{"formula": "calcium cobalt boride (CaCo2B2)", "sg": "I4/mmm", "xc": "DFT-r2SCAN", "shear modulus G [GPa]": 84.8, "E-modulus [GPa]": 203, "Poisson's coefficient ν": 0.20, "theoretical density [g cm⁻³]": 4.82, "incompressibility K [GPa]": 104, "Ranganathan–Ostoja-Starzewski anisotropy index": 1.1}
{"formula": "La-Mn-Al compound LaMnAl4", "sg": "Pmma", "xc": "DFT-r2SCAN", "zz component of the La electric-field-gradient tensor in its principal axis system [×10²¹ V/m²]": -4.18, "La quadrupolar asymmetry parameter η_Q": 0.40, "abs(C_Q) for La [MHz]": 20.8, "La NQR frequency ν_NQR (highest line) [MHz]": 4.39, "zz component of the Mn electric-field-gradient tensor in its principal axis system [×10²¹ V/m²]": 2.85, "Mn quadrupolar asymmetry parameter η_Q": 0.18}
{"formula": "Sr16Cu8O23", "sg": "P-1", "xc": "DFT-r2SCAN", "Curie–Weiss θ [K]": -275}
{"formula": "ordered ZnSe0.5Te0.5", "sg": "R3m", "case": "R3m order with 12% unlike pairs", "xc": "PET-OMat-S (machine-learned potential)", "average volume per atom [A^3/atom]": 27}
{"formula": "lanthanum gallium selenide (La3GaSe2)", "sg": "Immm", "xc": "DFT-HSE06", "computed electronic band gap [eV]": 0.0}
{"formula": "potassium protactinium fluoride (K2PaF6)", "sg": "P4_2/mnm", "xc": "DFT-HSE06", "size of the largest magnetic moment inside any protactinium atomic sphere [Bohr magnetons]": 0.79}
{"formula": "Sr7Cd4As4Te5", "sg": "R-3m", "xc": "r2SCAN+rVV10", "average volume per atom [A^3/atom]": 31}
{"formula": "thallium barium uranium sulfide (Tl3Ba2US6)", "sg": "C2/m", "xc": "DFT-HSE06", "computed electronic band gap [eV]": 2.4}
{"formula": "barium manganese sulfide (BaMnS3)", "sg": "C2/c", "xc": "DFT-r2SCAN", "average volume per atom [A^3/atom]": 22}
{"formula": "Pt-Cu-Zn compound Pt2CuZn3", "sg": "P-3m1", "xc": "DFT-r2SCAN", "remark": "elastically unstable", "stiffness coefficient c11 [GPa]": 251, "stiffness coefficient c12 [GPa]": 152, "stiffness coefficient c13 [GPa]": 114, "stiffness coefficient c33 [GPa]": 290, "stiffness coefficient c44 [GPa]": 22.4, "stiffness coefficient c14 [GPa]": 45.8}
{"formula": "Fm-3m ZrB12(111) on P63/mmc Ru(0001)", "xc": "r2SCAN+rVV10", "work of separation [J/m^2]": 6.05, "shortest interatomic distance across the interface [Å]": 2.14, "contact potential [eV]": 1.05}
{"formula": "Co3InN", "sg": "Pm-3m", "xc": "DFT-r2SCAN", "differential Raman cross section per unit volume of the strongest line [×10⁻⁹ per cm per sr]": 0, "total Raman efficiency S_tot [×10⁻⁹ per cm per sr]": 0}
{"formula": "TiCu2Al contact on AlN(0001)", "xc": "DFT-r2SCAN", "specific interface energy γ_i [J/m^2]": 2.33}
{"formula": "Cu2Hg4Al2Te3Se5", "sg": "Pm", "xc": "DFT-r2SCAN", "E_f [eV per atom]": -0.4}
{"formula": "Sr3Sc2Cr2As2O5", "sg": "I4/mmm", "xc": "SevenNet-l3i5 (machine-learned potential)", "bulk modulus B [GPa]": 92}
{"formula": "zinc selenide (Zn9Se8)", "sg": "Fm-3m", "xc": "vdW-DF-cx", "electronic DOS in a window of about ±0.4 eV centered on the Fermi energy [states/eV per atom]": 0.173}